Calculated properties

GGA-PBE predicts that calcium metasilicate (space group No. 140) has a net moment per formula unit of 0.00 μB.
r²SCAN predicts that westerveldite (iron arsenide) has a total magnetic moment per formula unit of 0.00 μB.
r²SCAN gives TiTa₂N₂ (space group No. 166) a total magnetic moment per formula unit of 0.00 μB.
r²SCAN gives MgZr3Zn4 (space group I4/mmm) a magnetic moment per formula unit of 0.00 μB.
r2SCAN+rVV10 gives Sc₂SCl₂ (space group No. 164) a total magnetic moment of 0.00 μB/formula unit.
r²SCAN predicts that PrMg2Ni9 (space group R-3m) (remark: 4f moments left out) has a magnetic moment of 3.2 μB/formula unit.
GGA-PBEsol gives Np2NSb (space group R-3m) (remark: another spin order may be lower) a magnetic moment of 7.41 μB per formula unit.
r²SCAN predicts that Ba₂BiSbO₆ (space group No. 225) has a magnetic moment of 0.00 μB per formula unit.
r2SCAN+rVV10 gives NiGaTe₂ (space group No. 166) a total spin moment per formula unit of 0.00 μB.
GGA-PBE gives La₅Ni₆In₁₁ (space group No. 65) a net magnetic moment of 0.00 μB per formula unit.
PBE+U gives Gd₂Mo₄Si₃C₃ (space group No. 63) a net magnetic moment of 0.00 μB per formula unit.
GGA-PBEsol gives K₃CeAs₂S₈ (space group No. 14) (remark: another spin order may be lower) a total spin moment per formula unit of 1.00 μB.
r2SCAN+rVV10 predicts that Hf₃AgTe (space group No. 63) has a total spin moment of 0.00 μB/formula unit.
r2SCAN+rVV10 gives Ag₂Cd₃Cl₈ (space group No. 166) a magnetic moment of 0.00 μB/formula unit.
HSE predicts that Ga₃Al₅O₁₂ (space group No. 8) has a net magnetic moment of 0.00 μB/formula unit.
r²SCAN gives NbVO₅ (space group No. 85) a magnetic moment of 0.00 μB/formula unit.